First-principles data

Ru3NiCuAl3 (Amm2) | PBE | unit-cell volume (Z = 2): 209.5 Å³
tetragonal Pd18Cr2MgLi3 (No. 107) | SevenNet-0 (machine-learned potential) (remark: not the ground state) | unit-cell volume: 716.6 Å³ | number of formula units Z: 2 | volume per atom: 14.93 Å³
MgCd3S2Se2 (R3m) | r2SCAN+rVV10 | unit cell volume (hexagonal axes): 497.2 Å³ | number of formula units Z: 3 | volume per atom: 20.72 Å³
trigonal OsCrKO6 (No. 149) | SCAN | unit-cell volume (9 atoms): 131.3 Å³
triclinic CrMn5O8 (No. 1) | PBE+U | unit cell volume: 162.5 Å³ | number of formula units Z: 1
triclinic Mg4Sb5As3 (No. 1) | PET-OMat-S (machine-learned potential) | unit cell volume: 395.9 Å³ | number of formula units Z: 1
triclinic Ga2Ag2TeSe3 (No. 1) | PBEsol | unit cell volume: 403.9 Å³ | number of formula units Z: 2
rhombohedral TiSc3O6 (No. 148) | r2SCAN+rVV10 | cell volume (hexagonal axes, Z = 6): 694.2 Å³ | volume per atom: 11.57 Å³
tetragonal BaSrTi2O6 (BST 50/50) (No. 99) | PBE+U | unit cell volume (10 atoms): 127.6 Å³ | volume per atom: 12.76 Å³
tetragonal Ca3La2Ba (No. 123) | HSE12s | unit cell volume: 275.0 Å³ | number of atoms in the cell: 6
rhombohedral Cd2SeTe (No. 160) | PBE | cell volume V (hexagonal axes): 397.3 Å³ | number of formula units Z: 3
Lu2Rh2Sb (Immm) | PBEsol | volume of the unit cell (10 atoms): 197.3 Å³ | volume per atom: 19.73 Å³